{"compound": "Sn3CaTe4", "space_group": "I4/mmm", "method": "HSE06", "calculated Eg^dir [eV]": 0.40, "calculated E_gap with SO coupling [eV]": 0.13, "calculated spin-orbit-corrected direct band-gap energy [eV]": 0.13}